## KAlTe2 [I4/mcm]
AMSET without the carriers' screening of phonons (r2SCAN's bands fitted to HSE06's, with spin-orbit coupling) results
n-type carrier mobility at 600 K computed with AMSET: 31 cm²/Vs
(S²σ)_max (n-type, T = 600 K, AMSET): 4.7 μW/(cm K²)
n-type Seebeck coefficient S (10¹⁹ cm⁻³, 600 K, AMSET): -265 uV/K
zT_max (n-type, 600 K, assumed κ_lat): 0.22
AMSET electron mobility along the second-best axis at 600 K: 29 cm²/Vs
intrinsic electron–polar-phonon scattering rate at 600 K: 156.8 per ps